LaPt₂GaGe in I4mm, #107 / PET-OMAD-S (machine-learned potential) / volume of the conventional unit cell (10 atoms) 189.5 Å³
Ag₂GeS₃ in Cmc2₁, #36 / HSE06+D3 / volume of the conventional unit cell (24 atoms) 517.0 Å³ / volume per atom 21.54 Å³
A15 trivanadium silicide in Pm3̄n, #223 / MACE-MPA-0 (machine-learned potential) / unit cell volume (8 atoms) 101.5 Å³ / volume per atom 12.69 Å³
La2AlNiO6 in P4/mmm / DFT (PBEsol) / unit-cell volume (Z = 1) 107.7 Å³
C₄N₅S₃ in P2₁/c, #14 / r²SCAN+rVV10 / unit-cell volume (48 atoms) 632.6 Å³
Tl₅ScO₄ in P2₁/m, #11 / r²SCAN+rVV10 / volume of the conventional unit cell (Z = 2) 405.8 Å³ / volume per atom 20.29 Å³
Hf₂S (dihafnium sulfide) in P6₃/mmc, #194 / PET-OMAD-S (machine-learned potential) / volume of the unit cell 113.3 Å³ / number of atoms in the cell 6
Cd₂BeZnS₃Se in Pm, #6 / PET-OMAD-S (machine-learned potential) / unit cell volume (8 atoms) 169.0 Å³
CaMnSn in P4/nmm / HSE06 hybrid DFT (remark: not the ground state) / cell volume (Z = 2) 158.8 Å³ / volume per atom 26.46 Å³
AuAg in Imma, #74 / EAM (force field) / cell volume 267.9 Å³ / number of atoms in the cell 16
SrMoO₃ (strontium molybdate(IV)) in C2/m, #12 / BEEF-vdW / volume of the conventional unit cell (20 atoms) 259.2 Å³
NaYS₂ (sodium yttrium sulfide) in R3̄m, #166 / r2SCAN meta-GGA / conventional cell volume (hexagonal axes) 270.8 Å³ / number of atoms in the cell 12